Computed values

compound, symmetry, case, method, remark, result
chalcopyrite magnesium silicon phosphide, -, "Si vacancy, in the growth that favours it most", r²SCAN with HSE06 band edges, -, formation energy with Fermi level at valence band top (charge -3) 8.99 eV; formation energy with Fermi level at valence band top (charge -4) 11.30 eV
CuScS2, "C2/m, monoclinic", -, r2SCAN, -, vibrational free energy (50 K) 39 meV/atom; vibrational free energy (100 K) 36 meV/atom; vibrational free energy (200 K) 21 meV/atom; vibrational free energy (298 K) -4 meV/atom; vibrational free energy (600 K) -123 meV/atom; vibrational free energy (1000 K) -339 meV/atom
SeF, "P1, triclinic", -, r²SCAN+rVV10, -, distance to the next valence band 0.38 eV
Ti2P, "P-62m, hexagonal", -, r2SCAN, -, formation energy -1.15 eV/atom
LiCuF6, C2/c, -, r2SCAN, -, calculated band gap 0.92 eV
cubic KOsO3, -, -, r2SCAN, -, bulk modulus 213 GPa
TiV2C3, "C2/m, monoclinic", -, r2SCAN, -, mean Bader charge (Ti) 1.76 e; mean Bader charge (V) 1.62 e; mean Bader charge (C) -1.67 e
Ca4ZrTi3Ge4O20, "P-1, triclinic", -, r2SCAN, -, lattice thermal conductivity in r2SCAN at 300 K in the best direction 3.16 W/(m K)
beta-chromium(III) phosphate, -, "neutral Cr vacancy, Cr-rich", r²SCAN+U, -, change of net moment 4 μB
Cu4Zn3, I4/mmm, -, r2SCAN, -, formation energy -0.06 eV/atom
V2CrSi, "P42/mmc, tetragonal", -, r2SCAN, -, magnetic moment 0.00 μB/atom
NdPaC2, "R-3m, rhombohedral", (10-14) facet, r2SCAN, "on (10−14), next to C, Nd and Pa", barrier to splitting gaseous N2 in r2SCAN 0.41 eV; barrier to splitting adsorbed N2 in r2SCAN 0.94 eV; transition-state energy for splitting N2 in r2SCAN 0.41 eV; energy of N2's fragments side by side in r2SCAN -2.72 eV
monoclinic ZrO2, P21/c, Ge on Zr's site next to interstitial F, r2SCAN, Ge_Zr–F_i can rearrange into a lower defect, metastable transition level above valence band (+1/0) -0.41 eV; metastable transition level above valence band (-1/-2) 3.52 eV; metastable transition level above valence band (-2/-3) 2.86 eV
Ag2CdSiSe2Te2, "C2, monoclinic", -, MACE-MPA-0 (machine-learned potential), -, elastic Debye temperature 164.4 K
copper metasilicate (CuSiO3), "Pmma, orthorhombic", "double counting: following, bands: pbesol, kelvin: 600", PBEsol+DMFT at 600 K, -, "magnetic ions' share of the states at the poorer edge of the gap by DMFT, taken as 0 if there is no gap or a wide band sets it 43 %"
VO2, Pca21, -, r²SCAN + SOC, -, spin magnetisation 0.40 T
Sr2Au3Ga, "Pmm2, orthorhombic", -, r2SCAN, -, lattice constant a 4.017 Å; lattice constant b 4.641 Å; lattice constant c 8.098 Å
Na3CmCl6, "R3, rhombohedral", -, r²SCAN+rVV10, -, "sizes of spin moments (with spin-orbit coupling, Cm) 6.50 μB; net spin moment (with spin-orbit coupling) 6.84 μB per formula unit"
Hf2Nb2Zn, "I4/mmm, tetragonal", -, PBEsol + SOC, -, resistivity at 300 K 34.0 μΩ cm
Sr3Ga2P4, C2/c, P on Ga's site, HSE06, -, transition level above valence band (+2/0) 0.60 eV; transition level below conduction band (+2/0) 1.17 eV; transition level above valence band (0/-2) 1.44 eV; transition level below conduction band (0/-2) 0.34 eV
AgSb3, "R-3m, rhombohedral", -, r²SCAN+rVV10, "metallic, and in good metals electrons carry most of the heat", bulk over shear modulus 2.66; longitudinal sound speed 3.72 km/s; transverse sound speed 1.86 km/s; mean sound speed 2.09 km/s; Debye temperature 210 K; minimum lattice thermal conductivity 0.47 W/(m K)
HfO3, "Cmcm, orthorhombic", -1% biaxial strain in the (010) plane, optB88-vdW, -, calculated smallest direct gap 3.251 eV
CdZnO2, "P-4m2, tetragonal", -, GW (G0W0@r²SCAN), -, quasiparticle weight at valence top 0.69; quasiparticle weight at conduction bottom 0.77
AuPd, "I41/amd, tetragonal", on the lattice of PtPd, LAK, doubtful, mean Fermi velocity 4.109 10⁵ m/s